Calculated properties

When Sc2Sb (I4/mmm) is calculated with r²SCAN, the total spin mag. moment incl. SO coupling is 1.41 μB per formula unit.
We ran r²SCAN + spin-orbit coupling on free holes in tetragonal K2SnCl6 and found that its peak thermoelectric power factor per relaxation time at 300 K is 15 ×10¹⁰ W/(m K² s), its peak thermoelectric power factor per relaxation time at 600 K is 24 ×10¹⁰ W/(m K² s) and its peak thermoelectric power factor per relaxation time at 900 K is 26 ×10¹⁰ W/(m K² s).
When Zr3SnO (Pm-3m) is calculated with GGA-PBEsol, the lowest q = 0 optical phonon frequency ν_opt (minus sign if imaginary) is 122.2 1/cm.
We ran r²SCAN + spin-orbit coupling on free holes in GaAl3O6 (R-3) and found that its Seebeck coefficient at 300 K and a carrier concentration of 1e+18 cm⁻³ is 768 μV K⁻¹, its Seebeck coefficient at 300 K and a carrier concentration of 1e+19 cm⁻³ is 570 μV K⁻¹, its Seebeck coefficient at 300 K and a carrier concentration of 1e+20 cm⁻³ is 373 μV K⁻¹ and its Seebeck coefficient at 300 K and a carrier concentration of 1e+21 cm⁻³ is 186 μV K⁻¹.